Computed values

With HSE, we obtain for SrAg$_{2}$Te$_{2}$ in C2/c a unit cell volume of 634.8 Å³ and a number of formula units Z of 4. Calculations on Nb7Si in I4/mmm with r²SCAN yield a cell volume of 278.6 Å³ and a number of atoms in the cell of 16.